- Ba2Ir2As2N in P-1, triclinic: DFT (r2SCAN) bulk modulus B_0 74 GPa
- Mn16Ni47B in I4/mmm: DFT (r2SCAN) bulk modulus B_0 191 GPa
- Co4CuAl3 in P4mm, tetragonal: PET-OMat-S (machine-learned potential) bulk modulus B_0 146 GPa
- MgCN2 in R-3m, rhombohedral: DFT (r2SCAN) bulk modulus B_0 106 GPa
- Al5Nb3O12 in P63/m, hexagonal: DFT (r2SCAN) bulk modulus B_0 200 GPa
- MnCoAl2 in I4/mmm: DFT-PBEsol bulk modulus B_0 155 GPa
- Zr3GeO8 in I-42m, tetragonal: DFT (r2SCAN) bulk modulus B_0 219 GPa
- Co5O8 in C2, monoclinic: r2SCAN+U bulk modulus B_0 168 GPa
- Sr3FeScO6 in R-3c: r2SCAN+U bulk modulus B_0 118 GPa
- Sr3Pd2Au2Ge4 in Immm, orthorhombic: DFT (r2SCAN) bulk modulus B_0 72 GPa
- Cs2NaInF6 in Fm-3m: DFT (r2SCAN) bulk modulus B_0 41 GPa
- Hf6ON in R-3, rhombohedral: DFT (r2SCAN) bulk modulus B_0 159 GPa
- ZrSnS3 in P21/m, monoclinic: r2SCAN+rVV10 bulk modulus B_0 34 GPa
- Sr4ZnTl in P4/mmm, tetragonal: HSE12s bulk modulus B_0 18 GPa
- ErCr2Si2 in I4/mmm: DFT (r2SCAN) bulk modulus B_0 104 GPa
- LiCdGa3As4 in P-43m: r2SCAN+rVV10 bulk modulus B_0 65 GPa